Simulation summary

DFT-r2SCAN run on Sc3Al8Ge (space group C2/m), (001) surface finished: electron work function = 4.34 eV
DFT-HSE06 run on CaMg2Rh (space group Pnma), (010) surface, 11.7 Å film finished: electron work function = 3.26 eV
DFT-r2SCAN run on Co₅Ga₆ (space group Immm), (001) facet, Co termination above CoGa₂ finished: electron work function = 4.50 eV
DFT-r2SCAN run on Zr₃NiC (space group Cmcm), (130) facet, no spin finished: electron work function = 3.74 eV
DFT-HSE06 run on CaIrP, (100)-oriented film, about 8 Å thick (on the ordered crystal's own axes), with La for the outermost Ca finished: electron work function = 2.91 eV
r2SCAN+rVV10 run on Mo₂Tc (space group P3̄m1), (112̄1) facet finished: electron work function = 4.23 eV
DFT-r2SCAN run on A15 Nb3Pt (space group Pm-3n), (111) surface, ending in 3 Nb over Pt finished: electron work function = 3.79 eV
DFT-r2SCAN run on CaRuSi (space group P4/nmm), (001) facet finished: electron work function = 2.48 eV
DFT-r2SCAN run on CrRh₃ (space group P6₃/mmc), (0001) facet, 8.4 Å film (remark: doubtful) finished: electron work function = 4.87 eV
DFT (LDA) run on Cr₄Ga (space group I4/m), (101) facet, 7.9 Å film finished: electron work function = 3.57 eV
DFT-r2SCAN run on Zr₂CuSb₃ (space group P4̄m2), (101) facet, Sb termination above Sb and Zr finished: electron work function = 4.71 eV
DFT-PBEsol run on Zr₆Mn₇ (space group R3̄m), (101̄1) facet, 4.2 Å film finished: electron work function = 3.41 eV